r2SCAN meta-GGA gives PtSr3N2S2 (P2_1/c, #14) a volume per atom of 23 Å^3/atom.
DFT (PBEsol) predicts that Fe2Sr3O4I2 (I4/mmm, #139) has a volume per atom of 19 Å^3/atom.